Computed values

a calculation of effective masses (r²SCAN on HSE06's structure, without spin-orbit coupling) gives Ba5O15Ta4 [P-3m1, #164] an avg. mh* of 3.81 mₑ, a minimum eigenvalue of the hole effective-mass tensor of 3.01 mₑ, a largest principal effective mass of holes of 8.21 mₑ, a hole density-of-states effective mass of 3.75 mₑ, an energy separation between the highest and second-highest valence bands at the VBM k-point of 0.05 eV and a closest approach in energy of the top valence band to the next lower band around the VBM of 0.00 eV.